Simulation summary

According to HSE, chalcopyrite zinc tin phosphide (I-42d) has a lattice thermal conductivity along the most conductive direction at 300 K from the Boltzmann transport equation with HSE06 of 39.02 W/(m·K) and a HSE06 isotope effect P = κ<sub>pure</sub>/κ<sub>nat</sub> − 1 on the lattice thermal conductivity at 300 K of 12.7 %.
According to HSE, KYHf<sub>3</sub>CN<sub>4</sub> (P6<sub>3</sub>mc) has a lattice thermal conductivity along the most conductive direction at 300 K from the Boltzmann transport equation with HSE06 of 21.37 W/(m·K).
At the HSE level, ZrSnO<sub>4</sub> (Cmmm) (temperature: 300) shows a lattice thermal conductivity along the most conductive direction at 300 K from the Boltzmann transport equation with HSE06 of 40.75 W/(m·K), a directionally averaged lattice thermal conductivity κ<sub>L</sub> of the isotopically pure crystal at 300 K from the HSE06 phonon BTE of 31.05 W/(m·K), a fractional four-phonon scattering rate Γ<sub>4</sub>/Γ<sub>tot</sub> of heat-carrying phonons at 300 K from the HSE06 Boltzmann transport equation (BTE) of 3.5 %, a MFP below which phonons contribute 50% of κ<sub>lat</sub> at 300 K (HSE06, BTE) of 63.5 nm, a lattice thermal conductivity along the a axis at 300 K from the Boltzmann transport equation with HSE06 of 25.56 W/(m·K) and a b-axis lattice thermal conductivity at 300 K (HSE06, phonon BTE) of 24.19 W/(m·K).
According to HSE, Be<sub>5</sub>Si<sub>2</sub>N<sub>6</sub> (Pmm2) (temperature: 300) has a lattice thermal conductivity along the most conductive direction at 300 K from the Boltzmann transport equation with HSE06 of 131.02 W/(m·K), a directionally averaged lattice thermal conductivity κ<sub>L</sub> of the isotopically pure crystal at 300 K from the HSE06 phonon BTE of 96.84 W/(m·K), a fractional four-phonon scattering rate Γ<sub>4</sub>/Γ<sub>tot</sub> of heat-carrying phonons at 300 K from the HSE06 Boltzmann transport equation (BTE) of 2.7 %, a MFP below which phonons contribute 50% of κ<sub>lat</sub> at 300 K (HSE06, BTE) of 105.1 nm, a lattice thermal conductivity along the a axis at 300 K from the Boltzmann transport equation with HSE06 of 84.59 W/(m·K) and a b-axis lattice thermal conductivity at 300 K (HSE06, phonon BTE) of 131.02 W/(m·K).